Calculated properties

DFT-r2SCAN predicts that the GaCr4S8(100) surface in F-43m, #216 (terminated by 2 S over Cr2S2) has a surface energy γ of 0.37 J/m^2.
r2SCAN+rVV10 predicts that Cu(C4H4N2)(SCN) in P21 has a bulk-to-shear modulus ratio of 2.41, a compressional wave velocity of 3.83 km s⁻¹, a transverse elastic wave velocity vt of 1.98 km s⁻¹, an average sound velocity of 2.22 km s⁻¹, a Debye temperature TD of 295 K and a minimum lattice thermal conductivity of 0.87 W m⁻¹ K⁻¹.
DFT-r2SCAN predicts that PdPt2Cu2 in Cmmm, #65 has an EFG asymmetry parameter η at the Pd site of 0.86, a size of the Pd NMR quadrupolar coupling CQ of 12.4 MHz, a Pd NQR frequency ν_NQR (highest line) of 3.36 MHz, an EFG tensor eigenvalue Vzz for Cu of -1.49 ×10²¹ V/m² and an EFG asymmetry parameter η at the Cu site of 0.35.
r2SCANh gives Tl3WO3F3 in R3 an absorption edge at α = 10 μm⁻¹ of 4.614 eV, a R(589 nm) of 12.22 %, an optical constant n at 589 nm of 2.075, a k at 589 nm of 0.000, an optical constant n at 193 nm of 2.083 and a k at 193 nm of 1.282.
r2SCAN+rVV10 shifted to the HSE06 gap predicts that TlPaCl6 in R-3 has a refractive index extrapolated to infinite wavelength of 1.87, a high-frequency dielectric constant ε∞ of 3.50, an optical constant n at 589 nm of 1.93, a double refraction at long wavelengths of 0.005, a birefringence value (Δn) at λ = 589 nm of 0.003 and a Vd of 21.
DFT-r2SCAN predicts that Ba2InF7 in P21/c, #14 has a density-of-states mass of conduction electrons of 0.62 m_0, an effective density of states for electrons at T = 300 K of 1.2e+19 cm^-3, a gap to the next-higher conduction band of 0.59 eV, a hole DOS mass mdh of 27 m_0, a hole effective density of states (Nv) at 300 K of 3.6e+21 cm^-3 and a ΔE(VB1–VB2) of 0.00 eV.
DFT-r2SCAN predicts that AgGa6Al in P-1, #2 has a reflectivity (450 nm) of 81 %, a reflectivity (550 nm) of 81 %, a reflectivity (633 nm) of 80 % and a reflectivity (650 nm) of 80 %.
DFT-r2SCAN gives Rb5NpO6 in C2/m a hull distance of 0.0 meV per atom, an atomisation energy per atom of 4.26 eV atom⁻¹, a ρ_calc of 5.14 g/cm3 and a formation energy per atom including spin-orbit coupling of -2.196 eV atom⁻¹.
r2SCAN with HSE06 band edges predicts that As vacancy in Ba3(AsO4)2 in R-3m has an unpaired electron number in the q = +2 state of 1, an unpaired electron number in the q = +1 state of 0.00, an unpaired electron number in the q = -1 state of 0.00 and an unpaired electron number in the q = -3 state of 0.00.
r2SCAN+rVV10 gives RbTlIn2Br4 in P2/m, #10 a mean Bader atomic volume of rubidium of 28.4 Å³, a mean Bader atomic volume of thallium of 33.8 Å³, a mean Bader atomic volume of indium of 32.2 Å³ and a mean Bader atomic volume of bromine of 41.6 Å³.
DFT-r2SCAN predicts that MgB2O(OH)6 in P42/n, #86 has a size of the B NMR quadrupolar coupling CQ of 0.354 MHz and a B NQR frequency ν_NQR (highest line) of 0.200 MHz.
DFT-r2SCAN gives Na4Sn4(C2O4)3F6 in P-1, #2 a hull distance of 114 meV per atom, an atomisation energy per atom of 4.99 eV atom⁻¹, a ρ_calc of 3.55 g/cm3 and a formation energy per atom including spin-orbit coupling of -1.782 eV atom⁻¹.
DFT-PBEsol gives Cd3Zn4O7 in R3m (remark: without LO-TO splitting) a maximum zone-center phonon frequency (no LO-TO splitting) of 562 cm-1.
DFT-r2SCAN predicts that CdZnPBr in Pna21, #33 has a shear elastic modulus of 14 GPa and a Young's modulus of 36 GPa.
DFT-r2SCAN predicts that Ca3ZnGe3 in C2/m, #12 has a single-crystal elastic constant C44 of 45.6 GPa, a single-crystal elastic constant C55 of 41.5 GPa, a single-crystal elastic constant C66 of 36.3 GPa, a single-crystal elastic constant C15 of -1.2 GPa, a single-crystal elastic constant C25 of 3.9 GPa and a single-crystal elastic constant C35 of -1.0 GPa.
DFT-r2SCAN predicts that In31CrO32 in I4mm (remark: the magnetic order is undecided) has a maximum atomic magnetic moment μ_max of 2.52 Bohr magnetons, a saturation magnetisation μ_0M_s of 0.03 T and an energy gain of the FM state over the most stable alternative spin configuration of 0.0 meV per magnetic atom.
r2SCAN+rVV10 gives La4SiBiN in Cmcm, #63 an EFG tensor eigenvalue Vzz for N of 2.77 ×10²¹ V/m², an EFG asymmetry parameter η at the N site of 0.14, a size of the N NMR quadrupolar coupling CQ of 1.37 MHz and a N NQR frequency ν_NQR (highest line) of 1.07 MHz.
DFT-r2SCAN gives ZnGa2SiN4 in I-42m, #121 (on the lattice of ZnGa2GeN4) an avg. NN distance rNN of 1.864 angstrom and a mean distance d_avg of the 4 nearest atoms from the Si site of 1.776 angstrom.
r2SCAN with spin–orbit coupling gives free holes in BaAuAs in P63/mmc, #194 (remark: The undoped crystal's own electrons and holes change the coefficient by 10 μV/K or more up to 10²⁰ per cm³ at 300 K, up to 10²⁰ at 600 K and up to 10²⁰ at 900 K, and the second set's often at heavier doping and lower temperature too. Those values, of which some even have their sign reversed, hang on the overlap, and on giving electrons and holes the same relaxation time. r2SCAN can close a real gap) a 900 K Seebeck coefficient when doped to 1e+18 carriers per cubic centimeter of -24 μV K⁻¹, a 900 K Seebeck coefficient when doped to 1e+19 carriers per cubic centimeter of -22 μV K⁻¹, a 900 K Seebeck coefficient when doped to 1e+20 carriers per cubic centimeter of 5 μV K⁻¹ and a 900 K Seebeck coefficient when doped to 1e+21 carriers per cubic centimeter of 59 μV K⁻¹.
DFT-r2SCAN predicts that HfGaSn in Cmcm has a mean Bader atomic volume of hafnium of 16.2 Å³, a mean Bader atomic volume of gallium of 20.4 Å³ and a mean Bader atomic volume of tin of 23.7 Å³.
DFT-r2SCAN gives ordered Cs0.25Rb0.5K0.25I in Cmmm, #65 a ρ_calc of 3.459 g/cm3, an avg. NN distance rNN of 3.646 angstrom, a cell length a of 10.52 angstrom, a lattice parameter b of 14.84 angstrom, a lattice constant c of 5.232 angstrom and an average distance d_avg from Rb to the 6 nearest atoms of 3.712 angstrom.
DFT-r2SCAN gives SrZnGa in Imm2 a Sr 4d PDOS at EF (states/eV/Sr atom) of 0.57, a Zn 3d PDOS at EF (states/eV/Zn atom) of 0.007, a Ga 4s PDOS at EF (states/eV/Ga atom) of 0.022 and a Ga 4p PDOS at EF (states/eV/Ga atom) of 0.34.
r2SCAN+U+rVV10 gives CaFe2Cl6 in C2/m, #12 a single-layer total magnetization of 8 μB per formula unit, an out-of-plane distance between a layer's outermost nuclei of 2.82 angstrom, a lattice strain on going from bulk to free-standing monolayer of 0.0 %, a centre-to-centre layer separation in the crystal of 5.89 angstrom and a d_min (interlayer, atom to atom) of 3.58 angstrom.
HLE16 predicts that Mg3Cd3S2Te4 in Cm has a harmonic mean of the directional hole effective masses of 0.554 m_0.
HSE06, of the electrons alone, at long wavelengths predicts that SbO(AsO4) in P212121, #19 has a linear birefringence of 0.049 and a refr. index of 1.721.
r2SCAN shifted to the HSE06 gap gives AgBiVO5 in P-1 a calculated blueshift of the absorption onset from the bandgap of 0.07 eV, a direct absorption edge (α = 10 μm⁻¹) of 1.95 eV and a limiting efficiency of a 0.5-micrometre-thick solar cell based on the direct absorption spectrum of 22.4 %.
r2SCAN+rVV10 predicts that the Cr2Al3(001) surface in P4132, #213 (12.9 Å film) (remark: doubtful) has a net magnetization of 0.40 μ_B/atom.
DFT-r2SCAN gives Al2SSe2 in I41md, #109 (at 2 GPa) a me* of 0.39 m_0.
r2SCAN+rVV10 gives CaPbSn2S4 in P2/m, #10 a volume of 24.6 Å³ per atom.
DFT-r2SCAN gives Ta8B11 in Imm2, #44 a single-crystal elastic constant C11 of 541 GPa, a single-crystal elastic constant C12 of 178 GPa, a single-crystal elastic constant C13 of 178 GPa, a single-crystal elastic constant C22 of 589 GPa, a single-crystal elastic constant C23 of 147 GPa and a single-crystal elastic constant C33 of 590 GPa.
r2SCAN+rVV10 gives C15 YRh2(111) on cubic InSb(111)A a shortest interatomic distance across the interface of 2.62 angstrom and a dipole-induced potential shift at the interface of -0.79 eV.
DFT-r2SCAN gives SmMgSb in I4/mmm, #139 (elements: metals) a lowest antisite pair formation energy of 2.01 eV.